As measured, NbCl4 (C2/m) has a formation enthalpy of -1.44 eV/atom (298 K). We ran r2SCAN+rVV10 on niobium tetrachloride (space group C2/m) and found that its ΔE_f is -1.62 eV per atom.

We ran r2SCAN on MgMnCd2 (space group Fm-3m) and found that its ΔE_f is -0.02 eV per atom.

When Mn2F7 (space group C2) is calculated with r2SCAN+U, the ΔE_f is -2.58 eV per atom.

We ran r2SCAN on Rb3Au3As2 (space group R-3m) and found that its ΔE_f is -0.58 eV per atom.

When KNbOI4 (space group C2) is calculated with r2SCAN+rVV10, the ΔE_f is -1.34 eV per atom.

In experiments on PbSe (NaCl type, Fm-3m), the formation enthalpy is -23.8 kcal/mol (298 K). When lead selenide (space group I4/mcm) is calculated with PBE, the ΔE_f is -0.36 eV per atom.

We ran r2SCAN+rVV10 on NaGaTe2 (space group I4/mcm) and found that its ΔE_f is -0.71 eV per atom.

When Cs2ZnPdF6 (space group I4/mmm) is calculated with r2SCAN+rVV10, the ΔE_f is -2.48 eV per atom.

We ran r2SCAN+D4 on Li4AlH3O2 (space group R-3m) and found that its ΔE_f is -1.46 eV per atom.

When Rb2LiInI6 (space group Fm-3m) is calculated with r2SCAN+rVV10, the ΔE_f is -1.18 eV per atom.

We ran r2SCAN+rVV10 on Tl2AgVS4 (space group Fddd) and found that its ΔE_f is -0.65 eV per atom.

When Sc3Ga3WO12 (space group R3) is calculated with PBE (remark: doubtful: it includes the strain energy of another functional's geometry), the ΔE_f is -2.52 eV per atom.